DFT results

Task: estimate the r2SCAN+rVV10 result for rutile-type silica.
Answer: D<sub>calc</sub> 4.29 g/cm^3 and cohesive energy E<sub>c</sub> 6.47 eV per atom
Experimentally, it has a density of 4.29 g/cm³ (stishovite (rutile structure), 298 K) and a cohesive energy of 6.252 eV per atom (stishovite, 298 K, enthalpy of atomisation from thermochemical data).

Q: What does r2SCAN give for RhIrCr<sub>2</sub>Nb<sub>4</sub> in P4/mmm (SL with (m, n) = (2, 2))?
A: The D<sub>calc</sub> is 10.44 g/cm^3, the average nearest-neighbor distance ⟨d<sub>NN</sub>⟩ is 2.681 Å, the cell length a is 3.115 Å, the unit-cell parameter c is 25.26 Å, the average distance from Rh to its 14 nearest neighbors is 2.920 Å and the average distance from Ir to its 14 nearest neighbors is 2.929 Å.

Q: What does r2SCAN give for Hf3Cr3Si3H2 in Pmmn?
A: The D<sub>calc</sub> is 8.83 g/cm^3, the decomposition energy (negative if stable) is 14 meV atom⁻¹, the cohesive energy E<sub>c</sub> is 4.89 eV per atom and the D(E<sub>F</sub>) is 0.33 per eV per atom.

Q: What does r2SCAN give for AlAg<sub>6</sub>Li<sub>2</sub> in P4<sub>2</sub>/mnm?
A: The D<sub>calc</sub> is 7.84 g/cm^3, the decomposition energy (negative if stable) is 5 meV atom⁻¹, the cohesive energy E<sub>c</sub> is 2.81 eV per atom and the D(E<sub>F</sub>) is 0.29 per eV per atom.